Calculated properties

| Formula | Symmetry | System | Method | Electronic heat capacity coefficient γ [mJ/(mol K²)] |
|---|---|---|---|---|
| Fe2Co2Al7 intermetallic | C2/m, no. 12 | (010) surface, 7.4 Å thick | PBEsol+DMFT | 54.93 |